Task: estimate the PBEsol result for zinc vanadium germanide (Zn<sub>2</sub>VGe<sub>2</sub>) (space group Imm2, orthorhombic).
Answer: volume of the conventional unit cell (Z = 2) 166.6 Å³

Q: What does r2SCAN-L give for intermetallic AgAl (space group P2<sub>1</sub>3, cubic)?
A: The cell volume V is 134.5 Å³, the number of formula units Z is 4 and the volume per atom is 16.81 Å³.

Q: What does PBE give for TaNbW2C4 (space group P2/m)?
A: The unit-cell volume is 86.84 Å³ and the number of atoms in the cell is 8.

Task: estimate the PBE result for aluminum indium antimonide (Al<sub>5</sub>InSb<sub>6</sub>) (space group P31m, trigonal).
Answer: volume of the unit cell 375.5 Å³ and number of atoms in the cell 12

Q: What does PET-MAD-S 1.6 (machine-learned potential) give for intermetallic MoRh (space group P-6m2, hexagonal)?
A: The unit cell volume is 29.23 Å³ and the number of atoms in the cell is 2.

Q: What does PET-OMAD-S (machine-learned potential) give for ZrTiNbN3 (space group C2)?
A: The unit-cell volume (Z = 2) is 126.8 Å³.

Q: What does PBE give for KIF6 (space group Fm-3m)?
A: The unit cell volume is 835.8 Å³ and the number of formula units Z is 4.

Q: What does PBEsol give for Ni2CuZn (space group Fm-3m)?
A: The volume of the conventional unit cell is 177.4 Å³, the number of formula units Z is 4 and the volume per atom is 11.08 Å³.

Task: estimate the HSE06+D3 result for Pt2SBr2 (space group I-4m2).
Answer: cell volume V (10 atoms) 221.6 Å³ and volume per atom 22.16 Å³

Q: What does r2SCANh give for Ba<sub>3</sub>TeF<sub>4</sub> (space group P4/mmm, tetragonal)?
A: The unit cell volume (8 atoms) is 193.4 Å³ and the volume per atom is 24.17 Å³.

Q: What does rev-vdW-DF2 give for SiIBr2 (space group C2/m)?
A: The unit cell volume is 583.0 Å³, the number of atoms in the cell is 16 and the volume per atom is 36.43 Å³.

Q: What does SevenNet-0 (machine-learned potential) give for zinc tin silicide (Zn<sub>5</sub>SnSi) (space group P4/mmm, tetragonal)?
A: The unit cell volume (7 atoms) is 128.8 Å³.

Q: What does r2SCAN give for NaBe<sub>3</sub>AlC<sub>2</sub>H<sub>2</sub> (space group P6<sub>3</sub>mc, hexagonal)?
A: The cell volume V (18 atoms) is 164.7 Å³.

Q: What does PET-OMat-S (machine-learned potential) give for intermetallic TiMoCo<sub>3</sub>Pt<sub>3</sub> (space group P-4m2, tetragonal)?
A: The unit-cell volume is 110.2 Å³ and the number of formula units Z is 1.

Task: estimate the PBEsol result for intermetallic W<sub>2</sub>IrRu (space group Cmmm, orthorhombic).
Answer: volume of the unit cell 117.0 Å³ and number of formula units Z 2

Q: What does SevenNet-l3i5 (machine-learned potential) give for Ga<sub>3</sub>Al<sub>2</sub>N<sub>2</sub>As<sub>3</sub> (space group R3m, rhombohedral)?
A: The conventional cell volume (hexagonal axes) is 552.2 Å³ and the number of atoms in the cell is 30.

Q: What does r2SCAN give for scandium gallium nitride (Sc<sub>3</sub>GaN<sub>2</sub>) (space group P6<sub>3</sub>/mmc, hexagonal)?
A: The unit cell volume is 171.0 Å³ and the number of formula units Z is 2.

Q: What does MACE-MPA-0 (machine-learned potential) give for FeCo2Ni3 (space group P2/m)?
A: The conventional cell volume is 66.77 Å³, the number of atoms in the cell is 6 and the volume per atom is 11.13 Å³.

Q: What does PET-MAD-S 1.6 (machine-learned potential) give for sodium rhodium selenide (NaRhSe<sub>2</sub>) (space group R-3m, rhombohedral)?
A: The unit cell volume (hexagonal axes) is 243.4 Å³ and the number of formula units Z is 3.

Task: estimate the HSE06 result for CaAlLaAg (space group P4mm).
Answer: volume of the unit cell (4 atoms) 107.9 Å³

Q: What does vdW-DF-C09 give for ordered NiGe<sub>0.25</sub>Si<sub>0.75</sub> (space group R3, rhombohedral)?
A: The volume of the conventional unit cell (hexagonal axes, 24 atoms) is 282.0 Å³.

Task: estimate the r2SCAN result for MgAs2P2 (space group P21/c).
Answer: volume of the conventional unit cell (10 atoms) 215.7 Å³

Task: estimate the MEAM (force field) result for L12 TiPt3 (space group Pm-3m).
Answer: unit cell volume (4 atoms) 61.34 Å³ and volume per atom 15.33 Å³

Q: What does PBEsol give for Ti6Al3CN2 (space group C2/m)?
A: The conventional cell volume is 316.4 Å³, the number of atoms in the cell is 24 and the volume per atom is 13.18 Å³.

Q: What does r2SCAN+rVV10 give for BiSbS<sub>3</sub> (space group R3m, rhombohedral)?
A: The conventional cell volume (hexagonal axes, Z = 3) is 379.1 Å³.

Q: What does PET-OMAD-S (machine-learned potential) give for Cd4HgS2Se3 (space group Cm)?
A: The conventional cell volume (20 atoms) is 536.8 Å³.

Task: estimate the HSE06 result for intermetallic Ti<sub>3</sub>RhCo<sub>2</sub> (space group P4/mmm, tetragonal) (remark: doubtful).
Answer: unit cell volume 84.00 Å³, number of atoms in the cell 6 and volume per atom 14.00 Å³

Task: estimate the PBEsol result for iridium molybdenum oxide (IrMoO<sub>5</sub>) (space group Pmma, orthorhombic).
Answer: unit cell volume 158.5 Å³, number of atoms in the cell 14 and volume per atom 11.32 Å³

Q: What does PBE give for tantalum vanadium sulfide (TaVS<sub>5</sub>) (space group I4mm, tetragonal)?
A: The volume of the unit cell (Z = 2) is 446.4 Å³ and the volume per atom is 31.88 Å³.

Q: What does r2SCAN give for barium bismuth scandium oxide (Ba<sub>2</sub>BiScO<sub>6</sub>) (space group Fm-3m, cubic)?
A: The volume of the unit cell (40 atoms) is 589.2 Å³.

Task: estimate the r2SCAN result for AgTaTeO<sub>6</sub> (space group P2/c, monoclinic).
Answer: conventional cell volume (18 atoms) 247.0 Å³

Q: What does r2SCAN give for intermetallic CaCuAl<sub>2</sub> (space group Cmcm, orthorhombic)?
A: The unit-cell volume (16 atoms) is 317.6 Å³.